DFT results

Ba2RhN (P4/mmm) by r2SCAN+rVV10 => shear elastic modulus 23.8 GPa, E-modulus 62.3 GPa, Poisson's ratio (μ) 0.31, ρ 5.37 g cm⁻³, bulk modulus of elasticity 49.7 GPa, elastic anisotropy (universal index) 5.3
Sr4Ag3Zn (Pmm2) by r²SCAN => g(EF) 0.57 per eV per atom
BiAlSe3 (R3m) by rVV10 => volume 25.9 Å^3/atom
Th5Be4Ga2Si5 (P-3m1) by r²SCAN => ρ 7.80 g cm⁻³, E_hull (compound itself excluded from the hull) 49 meV atom⁻¹, E_coh 5.22 eV/atom, Fermi-level density of states 0.25 per eV per atom
RuCo2AgCu4 (R-3m) by r²SCAN => ρ 9.629 g cm⁻³, nearest-neighbor distance averaged over all atoms 2.486 Å, a 4.127 Å, unit cell dimension c 20.38 Å, average distance from the Co site to its 14 nearest neighbors 2.704 Å
YRu2Sb (Fm-3m) by r²SCAN => formation energy -0.46 eV/atom
Hf3Te4 (C2/m) by r2SCAN+rVV10 => 46 component of the elastic stiffness tensor in Voigt notation 9.3 GPa
Tl2Ca2US6 (C2/m) by HSE => calculated Eg (direct) 2.27 eV, calculated band gap in the presence of spin-orbit coupling 2.01 eV, calculated minimum vertical band gap in the presence of SOC 2.03 eV
TiMoSi(001) surface (Pnma), 16.1 Å film by PBEsol+DMFT => largest lasting magnetic moment of any d shell in the paramagnetic regime 0.169 Bohr magnetons, maximum short-time (τ = 0) d-shell moment 1.775 Bohr magnetons, mass enhancement m*/m 1.138
2H-tungsten diselenide, complex formed by a vacancy on the selenium sublattice and selenium-site oxygen by r²SCAN => binding energy of the complex (O_Se× + V_Se× → (O_Se-V_Se)×, isolated defects minus complex) 0.23 eV, binding energy of the complex (O_Se× + V_Se′ → (O_Se-V_Se)′, isolated defects minus complex) 0.25 eV
Hf2AuAl3 (R-3m) by r²SCAN => formation energy -0.59 eV/atom
α-VIr, -0.5% uniaxial strain along [100] by GGA-PBEsol => minimum optical phonon frequency ω_min at the Γ point (imaginary modes negative) 122.2 cm⁻¹